Ga2Si2O7 in C2/m; PBEsol; unit cell volume (22 atoms): 228.6 Å³
L12 TiRh3; revPBE; unit cell volume: 57.80 Å³; number of formula units Z: 1
Ca3MgTe4 in Cmmm; r2SCAN; volume of the unit cell (16 atoms): 495.4 Å³
Zr9Cu2P4 in P4/mbm; r2SCAN; volume of the unit cell: 541.5 Å³; number of formula units Z: 2